HSE06 run on Cd₂HgMgSe₄ [I4̄2m] finished: theoretical direct gap E_g^dir = 1.61 eV